Within r2SCAN meta-GGA, BiCd2O6As (Cmc2_1) is found to have a unit-cell volume (Z = 4) of 566.4 Å³.
Within DFT (PBE), BiTlK2 (Fm-3m) is found to have a unit cell volume (16 atoms) of 609.0 Å³ and a volume per atom of 38.06 Å³.
Within DFT (PBEsol), In2AlCo3Ir3Sc3 (Imm2) is found to have a cell volume V of 357.9 Å³ and a number of atoms in the cell of 24.
GaIn3Sc2N6 (P4mm) was studied in DFT (PBE), where its volume of the unit cell (Z = 1) equals 145.2 Å³.
Within DFT (PBE), LaCuOSe (lanthanum copper oxyselenide) (P4/nmm) is found to have a cell volume (8 atoms) of 147.0 Å³ and a volume per atom of 18.37 Å³.
Within r2SCAN meta-GGA, La2As4O8BrCl (I4/mmm) is found to have a volume of the unit cell of 490.4 Å³, a number of formula units Z of 2 and a volume per atom of 15.32 Å³.
Hf2Au3NaO6 (C2/m) was studied in r2SCAN meta-GGA, where its unit cell volume equals 351.1 Å³ and its number of atoms in the cell equals 24.
Within r2SCAN+rVV10, C12H8Br2CuN4Se2 (P-1) is found to have a cell volume V of 726.2 Å³, a number of formula units Z of 2 and a volume per atom of 12.52 Å³.
Within r2SCAN meta-GGA, InAlO2 (Cm) (remark: doubtful: it relaxed to a cell whose proportions differ from the given one's by over 8%) is found to have a volume of the unit cell of 271.4 Å³, a number of formula units Z of 4 and a volume per atom of 16.96 Å³.
Within r2SCAN meta-GGA, Gd2Si2O7 (gadolinium pyrosilicate) (P2_1/c) is found to have a unit cell volume of 521.8 Å³, a number of formula units Z of 4 and a volume per atom of 11.86 Å³.
Within PET-OMAD-S (machine-learned potential), WNb (Pm-3m) is found to have a unit cell volume (2 atoms) of 33.06 Å³.
Tl2SeO3 (C2/m) was studied in r2SCAN+rVV10, where its cell volume (Z = 4) equals 486.0 Å³.
TcTi7O16 (C2/c) was studied in r2SCAN meta-GGA, where its unit-cell volume equals 1106 Å³ and its number of formula units Z equals 4.
Within rev-vdW-DF2, ZnCdS2 (I-42d) is found to have a cell volume V (16 atoms) of 359.8 Å³ and a volume per atom of 22.48 Å³.
PbSi3O8 (Immm) was studied in r2SCAN meta-GGA, where its cell volume equals 223.2 Å³, its number of formula units Z equals 2 and its volume per atom equals 9.299 Å³.
palladinite (palladium(II) oxide) was studied in DFT (PBE), where its volume of the unit cell equals 51.82 Å³, its number of atoms in the cell equals 4 and its volume per atom equals 12.95 Å³.
LaLiCs2I6 (Fm-3m) was studied in DFT (PBE), where its unit cell volume equals 1872 Å³ and its number of formula units Z equals 4.
WV3 (P4/mmm) was studied in HISS+SOC, where its volume of the conventional unit cell equals 54.92 Å³, its number of atoms in the cell equals 4 and its volume per atom equals 13.73 Å³.
Ge3Sn (P-4m2) was studied in PET-OMat-S (machine-learned potential), where its volume of the unit cell equals 108.1 Å³ and its number of atoms in the cell equals 4.
ZrPu4O10 (R-3m) was studied in r2SCAN+U, where its volume of the unit cell (hexagonal axes, Z = 3) equals 574.6 Å³.
Sc4GaN5 (C2/m) was studied in DFT (PBE), where its volume of the conventional unit cell (20 atoms) equals 224.6 Å³ and its volume per atom equals 11.23 Å³.
PdCaH6 (R-3m) was studied in r2SCAN meta-GGA, where its volume of the unit cell (hexagonal axes, Z = 3) equals 220.7 Å³.
CaV2O6 (calcium metavanadate) (C2/m) was studied in DFT (PBE), where its unit cell volume (Z = 2) equals 282.2 Å³.
Within DFT (PBEsol), Sn2SiGe3 (P3m1) is found to have a unit cell volume (Z = 1) of 156.6 Å³.